First-principles data

r²SCAN shifted to the HSE06 gap gives copper magnesium oxide (Cu2MgO4) (space group #227) an α_dir(589 nm) of 0.00 per μm and a theoretical maximum power conversion efficiency of a 0.5 μm thick solar cell from direct absorption of 10.2 %.